Computed values

the F-43m AlAs(110)/I-42m Cu2WS4(001) heterojunction was studied in r2SCAN+rVV10 with HSE06 band edges, where its Ev(AlAs) - Ev(Cu2WS4) equals 1.21 eV and its Ec(AlAs) - Ec(Cu2WS4) equals 0.89 eV.
Pna21 CdP2(010) on Pnna GeAsSe(001) was studied in r2SCAN+rVV10 with HSE06 band edges, where its Ev(CdP2) - Ev(GeAsSe) equals 1.74 eV and its Ec(CdP2) - Ec(GeAsSe) equals 1.58 eV.